{"compound": "Ni3SiO6", "space_group": "R3, rhombohedral", "system": "double counting: following, bands: r2scan, kelvin: 600, wavelength: 633", "method": "r2SCAN+DMFT at 600 K with no U on the anions", "energy gap of the paramagnetic state in the DFT+DMFT calculation of optical properties [eV]": 1.2, "DMFT reflectance at 633 nm [%]": 17, "α(633 nm) from DMFT [per μm]": 13.3, "photon energy at which an insulator's DMFT absorption coefficient reaches 5 μm⁻¹ [eV]": 1.2, "DMFT solar absorptance of a 200 nm film [%]": 77}